compound	symmetry	method	result
Sc2V6O9	C2/m, No. 12	DFT-HSE06	unit-cell volume (34 atoms) 358.0 Å³; volume per atom 10.53 Å³
La4AlSbSe2	P2/m, No. 10	DFT-r2SCAN	unit-cell volume 252.3 Å³; number of atoms in the cell 8
HfTiAuCu	P4mm, No. 99	DFT (LDA)	unit-cell volume 63.57 Å³; number of formula units Z 1
LiAcTi2O6	Pmm2, No. 25	r2SCAN+rVV10	unit-cell volume (10 atoms) 120.5 Å³; volume per atom 12.05 Å³
BaZrO3	P63/mmc, No. 194	DFT-HSE06	unit-cell volume 460.5 Å³; number of atoms in the cell 30
NaLiPd3O4	Imm2, No. 44	DFT-r2SCAN	unit-cell volume (Z = 2) 213.4 Å³; volume per atom 11.86 Å³
YMg3AsP2	R3m, No. 160	r2SCAN+rVV10	unit-cell volume (hexagonal axes, 21 atoms) 439.9 Å³
Pb2HfZrO6	P4/mmm, No. 123	WC	unit-cell volume (10 atoms) 141.5 Å³; volume per atom 14.15 Å³
ScRh2PtB	P4/mmm, No. 123	DFT (LDA)	unit-cell volume (5 atoms) 67.96 Å³; volume per atom 13.59 Å³
KZnP	P63/mmc	DFT-r2SCAN	unit-cell volume 144.7 Å³; number of formula units Z 2
Y3LuSi4	Cm	DFT-r2SCAN	unit-cell volume 683.2 Å³; number of formula units Z 4; volume per atom 21.35 Å³
NiIr2Si2	P-3m1	DFT-r2SCAN	unit-cell volume 66.98 Å³; number of atoms in the cell 5